Computed values

NaAgPuS3 (sodium silver plutonium sulfide) (P21/m); r2SCAN; opposite-spin valence band edge below the VBM 0.28 eV; energy separation between the spin-up and spin-down conduction band minima 1.34 eV
Sr5Ca3Mn3Ti5O24 (P1); r2SCAN+U; opposite-spin valence band edge below the VBM 0.03 eV; energy separation between the spin-up and spin-down conduction band minima 0.01 eV
Ba4FeGa2S6F4 (Pnma); r2SCAN; opposite-spin valence band edge below the VBM 0.93 eV; energy separation between the spin-up and spin-down conduction band minima 1.50 eV
Li4MnPdO6 (lithium manganese palladium oxide) (C2); r2SCAN+U; opposite-spin valence band edge below the VBM 0.04 eV; energy separation between the spin-up and spin-down conduction band minima 0.16 eV
La6CrGe2Se14 (P1); r2SCAN+rVV10; opposite-spin valence band edge below the VBM 1.09 eV; energy separation between the spin-up and spin-down conduction band minima 0.07 eV
CuFeRhO4 (P4122); r2SCAN+U; opposite-spin valence band edge below the VBM 0.09 eV; energy separation between the spin-up and spin-down conduction band minima 1.01 eV
InGaCr2O6 (R3); r2SCAN+U; opposite-spin valence band edge below the VBM 1.26 eV; energy separation between the spin-up and spin-down conduction band minima 0.22 eV
Cs3La3PuO8 (cesium lanthanum plutonium oxide) (R-3m); r2SCAN+U; opposite-spin valence band edge below the VBM 1.14 eV; energy separation between the spin-up and spin-down conduction band minima 0.45 eV
CsZnUS3 (cesium zinc uranium sulfide) (Cmcm); r2SCAN+rVV10; opposite-spin valence band edge below the VBM 2.99 eV; energy separation between the spin-up and spin-down conduction band minima 0.18 eV
K4(O2)6Cl (Im-3); r2SCAN; opposite-spin valence band edge below the VBM 0.01 eV; energy separation between the spin-up and spin-down conduction band minima 0.09 eV